Simulation summary

Crystal  Space group  System  Theory  Remark  Result
PdGeTeS2  C2/m  -  r2SCAN+rVV10  -  electron effective mass along b 0.35 m_e; electron mass 7° off the c-axis 0.46 m_e; CB effective mass me* at 7° from the a* direction 1.5 m_e
Ac₃ThBi₄  #65  -  r²SCAN  -  magnetic moment 0.00 Bohr magnetons per atom
Cu₂ZnSnSeS₃  #1  p-type carriers  HSE06 + SOC  -  Seebeck coefficient at 900 K and a carrier concentration of 1e+18 cm⁻³ 719 μV/K; Seebeck coefficient at 900 K and a carrier concentration of 1e+19 cm⁻³ 527 μV/K; Seebeck coefficient at 900 K and a carrier concentration of 1e+20 cm⁻³ 332 μV/K; Seebeck coefficient at 900 K and a carrier concentration of 1e+21 cm⁻³ 155 μV/K
Cs₃Np₃SnSe₈  #166  237Np Mössbauer spectrum  r2SCAN+rVV10  -  Np Mössbauer shift δ (w.r.t. NpAl₂) 14 mm/s
Zr2C  R-3m  -  DFT-LDA  doubtful: it includes the strain energy of another functional's geometry  enthalpy of formation -0.66 eV atom⁻¹
ZnV₂O₂F₈  #2  conduction-band electrons  HSE06 + SOC  The electrons are so heavy that they may hop rather than move in bands, which the calculation assumes  Seebeck coefficient at 900 K and a carrier concentration of 1e+18 cm⁻³ -864 μV/K; Seebeck coefficient at 900 K and a carrier concentration of 1e+19 cm⁻³ -666 μV/K; Seebeck coefficient at 900 K and a carrier concentration of 1e+20 cm⁻³ -467 μV/K; Seebeck coefficient at 900 K and a carrier concentration of 1e+21 cm⁻³ -266 μV/K
luzonite-type InGa₃N₄  -  -  GFN1-xTB (tight binding)  -  mixing energy relative to GaN and InN in the F-43m structure -50.88 meV/atom
Na₂FeIrO₆  #14  -  r2SCAN+U  -  enthalpy of formation -1.34 eV atom⁻¹
Ba₂MgAs₂  #36  As vacancy (VAs), 4a site, fractional coordinates 0, 0.44, 0.8, growth limit where the defect forms most readily  r2SCAN+rVV10 with HSE06 band edges  -  ΔEf(q = +2) with the Fermi energy at the VBM -0.76 eV; ΔEf(q = +1) with the Fermi energy at the VBM -0.06 eV; ΔEf(q = 0) with the Fermi energy at the VBM 1.38 eV
Ta2SnO6  C2/m  (110) surface, 14.1 Å film  r²SCAN  -  E_vac − E_CBM 2.78 eV
RbH₂SI  #51  -  r2SCAN+rVV10  -  hull distance 34 meV/atom; crystal binding energy relative to isolated atoms 2.76 eV atom⁻¹; calculated density 2.66 g/cm³; ΔHf (incl. SOC) -0.750 eV atom⁻¹
Co₂AsTe  #187  -  r²SCAN  -  N(EF) including spin-orbit coupling 0.52 per eV per atom
Hf₅W₃O₁₉  #5  -  r²SCAN  -  calculated density 8.94 g/cm³; E_compound − E_competing phases 36 meV/atom; crystal binding energy relative to isolated atoms 7.17 eV atom⁻¹
Sr5Ag2Bi5  C2/m  -  r2SCAN+rVV10  -  N(EF) including spin-orbit coupling 0.35 per eV per atom
BaSrLaNbO6  Cm  -  GGA-PBEsol  -  orientationally averaged electronic relative permittivity εr,∞ 4.835; isotropically averaged refractive index n(λ → ∞) 2.199
amorphous SiAlON (29.8 at.% Si, 11 at.% Al, 24.8 at.% O and 34.3 at.% N)  -  -  r2SCAN+rVV10  a learned potential made the glass; this method failed its lab check; its conductivities tend to be low  Allen-Feldman thermal conductivity at 600 K 1.60 W m-1 K-1
Cu₂GaAlO₄  #187  -  PET-OMAD-S+D3(BJ) (machine-learned potential)  -  isotropic shear modulus μ (Hill approximation) 63.60 GPa; E_Hill 170.6 GPa; elastic constant C11 269.6 GPa; elastic constant C12 90.52 GPa; elastic constant C13 104.6 GPa; elastic constant C33 555.5 GPa
Rb₂SeI₂Cl₄  #87  H in an interstitial position (Hᵢ), growth conditions giving the lowest defect formation energy  r2SCAN+rVV10 with HSE06 band edges  -  midgap formation energy 1.01 eV
Ag3(PF6)Br2  C2/m  -  r2SCAN shifted to the HSE06 gap  -  static index of refraction (electronic only) 1.77; high-frequency dielectric constant ε∞ 3.12; index of refraction at 589 nm 1.80; birefringence Δn at long wavelengths 0.096; Δn at 589 nm 0.109; Abbe number (νd) 30
Sn₆SbTe₃Se₂  #12  -  r2SCAN+rVV10  -  average QTAIM charge of Sn 0.71 e; average QTAIM charge of Sb -0.54 e; average QTAIM charge of Te -0.65 e; average QTAIM charge of Se -0.88 e
Y₂ZnAs  #38  -  r²SCAN  -  Y 4d contribution to N(EF) in states per eV per Y atom 0.75; Zn 3d contribution to N(EF) in states per eV per Zn atom 0.013; As 4s contribution to N(EF) in states per eV per As atom 0.007; As 4p contribution to N(EF) in states per eV per As atom 0.054
titanium trisulphide (TiS₃)  #11  600 K  r2SCAN+rVV10  -  median vg of heat-carrying phonons along the κ_max direction 3.1 km s⁻¹; τ_median of heat carriers along the axis of largest κ 3.6 ps
NaGeH  #11  fixed NaSnH cell  AM05  -  lowest zone-centre optic mode frequency (negative when imaginary) 63.03 1/cm
FeVSb₂O₈F₂  #2  -  GGA-PBEsol  -  atomic volume 12.8 Å³ per atom